{"compound": "zinc-blende InP", "system": "diffusion of P-site As via P vacancies, q = +1", "method": "RPA+ on r2SCAN's orbitals", "remark": "this method missed its lab check", "migration barrier (in all three dimensions) [eV]": 2.40}
{"compound": "La2MnPt3Ge4", "space_group": "P-4m2, no. 115", "method": "r2SCAN meta-GGA", "sizes of spin moments (with spin-orbit coupling, Mn) [μB]": 3.88}
{"compound": "MgCdO2", "space_group": "Cm", "method": "r2SCAN meta-GGA", "remark": "signs depend on the cell's orientation", "piezoelectric strain coefficient (d11) [pC/N]": -9.3, "piezoelectric strain coefficient (d12) [pC/N]": 2.8, "piezoelectric strain coefficient (d13) [pC/N]": 6.2, "piezoelectric strain coefficient (d15) [pC/N]": -5.0, "piezoelectric strain coefficient (d24) [pC/N]": 17.1, "piezoelectric strain coefficient (d26) [pC/N]": 5.0}
{"compound": "Pd4Si", "space_group": "Cmmm, no. 65", "method": "GGA-PBEsol", "reflectance at 589 nm [%]": 55.28, "refractive index at 589 nm": 2.698, "extinction coefficient at 589 nm": 3.233, "extinction coefficient at 193 nm": 1.544}
{"compound": "Ca4TeSe3", "space_group": "R-3m", "method": "GGA-PBEsol", "elastic Debye temperature [K]": 309.4}
{"compound": "Zr5Si3", "space_group": "I4/mcm, no. 140", "method": "r2SCAN meta-GGA", "mean Bader basin volume (Zr) [Å³]": 16.7, "mean Bader basin volume (Si) [Å³]": 23.2}
{"compound": "LaCuS2", "space_group": "P3m1, no. 156", "system": "+2.25% shear strain between [0001] and [1-100]", "method": "HSE06 hybrid DFT", "mean distance to the nearest neighbour [Å]": 2.478, "shortest distance from La to its first shell of neighbours [Å]": 2.801, "longest distance from La to its first shell of neighbours [Å]": 2.953}
{"compound": "Ca5Ag2Ge", "space_group": "I4/mcm, no. 140", "method": "r2SCAN meta-GGA", "field gradient Vzz (Ag) [×10²¹ V/m²]": -4.92, "field gradient's asymmetry (Ag)": 0.39, "field gradient Vzz (Ge) [×10²¹ V/m²]": 3.18, "field gradient's asymmetry (Ge)": 0.00, "quadrupole coupling size (Ge) [MHz]": 15.1, "highest NQR line (Ge) [MHz]": 2.51}
{"compound": "α-VO(SO4)", "system": "(001) surface", "method": "HSE06, with the vacuum from r2SCAN+rVV10", "surface ionisation energy by HSE06 [eV]": 9.12, "surface electron affinity by HSE06 at the most stable face [eV]": 5.38}
{"compound": "CaCu2Al5", "space_group": "Immm, no. 71", "method": "r2SCAN meta-GGA", "volume [Å³ per atom]": 17}
{"compound": "Y4As2TeSe(111) slab", "space_group": "P2/m, no. 10", "system": "outermost layer Y4As2TeSe, subsurface Y4As2TeSe", "method": "r2SCAN+rVV10", "tensile surface stress averaged over directions [N/m]": 1.4}
{"compound": "Au3Mn/a-HfO2 gate stack", "method": "r2SCAN with HSE06 band edges", "remark": "a learned potential made the glass; doubtful", "hole barrier [eV]": 3.24}